Compound  Space group  System  Functional  Remark  Formation enthalpy [eV/atom]
Sc2InBN4  R3m  -  rev-vdW-DF2  -  -0.65
AlMg2CuSe4  No. 121  -  r²SCAN  -  -1.09
Mg2CaGe2  No. 129  -  r²SCAN  -  -0.42
Mg3Cs4F10  No. 64  -  r²SCAN  -  -3.44
Rh5GaP  P4/mmm  -  MACE-MPA-0 (machine-learned potential)  -  -0.41
La2Pd3AlSi4  P-4m2  -  r²SCAN  -  -0.88
AuAg2S2  No. 139  -  r2SCAN+rVV10  -  -0.08
TaTiBa2O6  No. 225  -  LDA  -  -3.51
GaCo2Hf  No. 221  -  PET-OMat-S (machine-learned potential)  -  -0.39
In6Pd2Rh  No. 164  -  r²SCAN  -  -0.46
Bi5Ca8At  No. 82  -  r2SCAN+rVV10  -  -1.14
Co0.492Al0.508  No. 225  statistically disordered mixed crystal  r²SCAN  The cell didn't keep the structure that is given, since it was strained by 26%, so its values are those of a distorted form  -0.20
Y11La4S22  No. 12  -  r²SCAN  -  -2.46
ZrAg2F7  No. 63  -  r2SCAN+rVV10  -  -2.57
Hf3Pt12Zn  P4/mmm  -  r²SCAN  -  -0.98
BiTlBr4  No. 15  -  r2SCAN+rVV10  -  -0.84